First-principles data

* Bi4O4IBr3 (Pm): SevenNet-0 (machine-learned potential) volume of the conventional unit cell 288.6 Å³, number of atoms in the cell 12
* Hf4WSi5 (R-3m): r2SCAN meta-GGA volume of the conventional unit cell (hexagonal axes) 548.6 Å³, number of formula units Z 3
* CuAgZnSiSe2Te2 (C2): HSEsol volume of the conventional unit cell (Z = 2) 395.5 Å³
* α-OsP4 (P21/c): DFT (PBEsol) volume of the conventional unit cell 152.8 Å³, number of atoms in the cell 10